Simulation summary

r2SCAN + spin-orbit coupling predicts that CuRhNi (P3m1) has a magnetic hardness parameter √(K/(μ₀M_s²)) of 2.08, an upper bound on (BH)_max of 34 kJ/m³ and a total spin magnetisation (μ₀M_spin) of 0.42 T.
r2SCAN + spin-orbit coupling gives Fe5WTa6 (Cmmm) a magnetic hardness parameter √(K/(μ₀M_s²)) of 3.64, an upper bound on (BH)_max of 17 kJ/m³ and a total spin magnetisation (μ₀M_spin) of 0.29 T.